First-principles data

## Ba4PbBi2SnO12 (R-3)
r2SCAN results
ρλ figure of merit: 42.7 10⁻¹⁶ Ω m²
(ρλ)_min (best transport axis): 39.3 10⁻¹⁶ Ω m²
resistivity times electron mean free path along the axis where the product is largest: 51.5 10⁻¹⁶ Ω m²
majority-minus-minority spin polarisation of the current: 0.00 %

## Sr4Rh3C5 (C2/m)
r2SCAN results
ρλ figure of merit: 44.2 10⁻¹⁶ Ω m²
(ρλ)_min (best transport axis): 18.4 10⁻¹⁶ Ω m²
majority-minus-minority spin polarisation of the current: 0.00 %